Simulation summary

PuHo₂Cs₂S₆ in C2/m, #12 by r²SCAN+rVV10 → energy separation to the next valence band of the same spin 0.26 eV
MoTbSr₂O₆ in C2/m, #12 by r²SCAN+U → rigidity modulus 61 GPa, modulus of elasticity 162 GPa
Y₂SrO₄ in Fd-3m, #227, interstitial oxygen, at the defect's most favorable μ limit by r²SCAN with HSE06 band edges → formation energy (charge 0, Fermi level at VBM) 1.59 eV, formation energy (charge -1, Fermi level at VBM) 3.96 eV, formation energy (charge -2, Fermi level at VBM) 6.90 eV
Zn₄MgTe₅ in P3m1, #156 by r²SCAN+rVV10 and r²SCAN → maximum squared thickness-shear coupling factor 0.2 %, largest thin-film piezoelectric coefficient e_31,f 0.07 C m⁻², largest energy harvesting figure of merit e_31,f²/ε 0.06 GPa
triclinic NbRbO₃ by DFT (r2SCAN) → 11 component of the elastic stiffness tensor in Voigt notation 118 GPa, 12 component of the elastic stiffness tensor in Voigt notation 36.6 GPa, 13 component of the elastic stiffness tensor in Voigt notation 36.1 GPa, 22 component of the elastic stiffness tensor in Voigt notation 61.3 GPa, 23 component of the elastic stiffness tensor in Voigt notation 26.1 GPa, 33 component of the elastic stiffness tensor in Voigt notation 74.9 GPa
KMgBi in P4/nmm, holes by r²SCAN + spin-orbit coupling (remark: The undoped crystal's own electrons and holes change the coefficient by 10 μV/K or more up to 10¹⁸ per cm³ at 600 K and up to 10¹⁹ at 900 K, and the second set's often at heavier doping and lower temperature too. Those values, of which some even have their sign reversed, hang on the gap, and on giving electrons and holes the same relaxation time. r2SCAN usually makes a gap too narrow. HSE06 gives these bands a gap of 0.46 eV) → 300 K Seebeck coefficient when doped to 1e+18 carriers per cubic centimeter 450 μV/K, 300 K Seebeck coefficient when doped to 1e+19 carriers per cubic centimeter 252 μV/K, 300 K Seebeck coefficient when doped to 1e+20 carriers per cubic centimeter 71 μV/K, 300 K Seebeck coefficient when doped to 1e+21 carriers per cubic centimeter 32 μV/K
Zn3BeS4 in R3m, holes by r²SCAN + spin-orbit coupling → largest ratio of power factor to scattering time at 300 K 8.4 ×10¹⁰ W/(m K² s), largest ratio of power factor to scattering time at 600 K 21 ×10¹⁰ W/(m K² s), largest ratio of power factor to scattering time at 900 K 42 ×10¹⁰ W/(m K² s)
BaGa2PaBr8 in P2/m by r²SCAN+rVV10 → local magnetic moment on Pa 0.96 μB
ZnGdAsO in P4/nmm, #129 by DFT (r2SCAN) → shortest Gd–O bond length 2.28 Å, shortest Zn–As bond length 2.54 Å
black dioptase (CuSiO₃) in R-3, #148, (10-11) surface plane, top layer Cu, then 2 O, from the bulk band edges by DFT (r2SCAN) → surface ionization potential (IP) 6.62 eV
AgFeSe₂O₆ in Pna2₁, #33 by r²SCAN+U → 11 component of the elastic stiffness tensor in Voigt notation 80.1 GPa, 12 component of the elastic stiffness tensor in Voigt notation 44.3 GPa, 13 component of the elastic stiffness tensor in Voigt notation 45.5 GPa, 22 component of the elastic stiffness tensor in Voigt notation 128 GPa, 23 component of the elastic stiffness tensor in Voigt notation 31.0 GPa, 33 component of the elastic stiffness tensor in Voigt notation 63.0 GPa
Al₂PtRu in P4/mmm, #123 by DFT (r2SCAN) → ρλ along the worst axis 21.3 ×10⁻¹⁶ Ω m²
Ta₃LaO₉ in Pnma, #62, zirconium at the lanthanum position by r²SCAN with HSE06 band edges (remark: further charges may be stable) → number of unpaired spins in charge state +1 0.00, number of unpaired spins in charge state 0 1
Cu₂PtNi₅Co₄ in I4/mmm, #139 by PET-OMat-S (machine-learned potential) → atomic volume 11.4 A^3/atom
Zn₂Au₄CaSr in R-3m, #166 by DFT (r2SCAN) → R(450 nm) 60 %, R(550 nm) 66 %, R(633 nm) 71 %, R(650 nm) 71 %
AlGa₂Sc in P4/mmm, #123 by DFT (r2SCAN) → rigidity modulus 57.8 GPa, modulus of elasticity 142 GPa, Poisson's ratio ν 0.23, crystallographic density D_x 5.23 g/cm3, bulk modulus B 86.9 GPa, elastic anisotropy (universal index) 0.07